[rev-vdW-DF2] Hf2InZn (P4/mmm, #123): volume = 19.7 A^3/atom
[EAM (force field)] Ag3Pt (P63/mmc, #194): frequency of the lowest Γ-point optical mode (negative values denote imaginary frequencies) = 62.91 1/cm
[r2SCAN] Ag2NiVS4 (P-42m): maximum local spin magnetic moment μ_spin within a sphere = 0.77 μ_B
[r2SCAN] SrGa2 (strontium digallide) (P6/mmm, #191): volume = 25.7 A^3/atom